- WFeBi2 in P4/nmm: r²SCAN+rVV10 conventional cell volume (Z = 20) 1859 Å³
- zeta-Zn13Mn: r2SCAN conventional cell volume (28 atoms) 412.2 Å³
- TaIrRhCo in P-1: BEEF-vdW conventional cell volume 56.69 Å³, number of formula units Z 1
- In3PAs2 in No. 36: GFN1-xTB (tight binding) conventional cell volume (Z = 4) 660.0 Å³
- PtHfSi in No. 216: RPBE conventional cell volume 231.6 Å³, number of formula units Z 4
- PrAlO3 in R-3c: SevenNet-0 (machine-learned potential) conventional cell volume (hexagonal axes) 329.5 Å³, number of formula units Z 6
- ZnBr2 in No. 142: r2SCAN conventional cell volume 3003 Å³, number of formula units Z 32
- Cu2Mg5Sr in No. 71: r2SCAN conventional cell volume (Z = 2) 362.2 Å³
- ZB GaAs: PET-MAD (a learned potential that was trained on r²SCAN), at its own relaxed structure and not DFT's conventional cell volume (8 atoms) 182.6 Å³
- AlSiP in No. 156: PET-MAD-S 1.6+D3(BJ) (machine-learned potential) conventional cell volume (Z = 2) 121.6 Å³, volume per atom 20.27 Å³
- Zn2CsBO3Cl2 in No. 155: MS1 conventional cell volume (hexagonal axes) 635.6 Å³, number of formula units Z 3
- TiPdSrBaO6 in No. 216: r2SCAN conventional cell volume 496.4 Å³, number of atoms in the cell 40
- In5NP4 in R3m: r²SCAN+D3(BJ)-ATM conventional cell volume (hexagonal axes, Z = 3) 701.5 Å³, volume per atom 23.38 Å³
- Ti4C3N in No. 221: PBEsol conventional cell volume 77.80 Å³, number of formula units Z 1
- Au4ZrHfMg2 in No. 123: PET-MAD-S 1.6 (machine-learned potential) conventional cell volume (8 atoms) 149.0 Å³, volume per atom 18.62 Å³
- B2 ZrRu in Pm-3m: LDA conventional cell volume (Z = 1) 33.14 Å³, volume per atom 16.57 Å³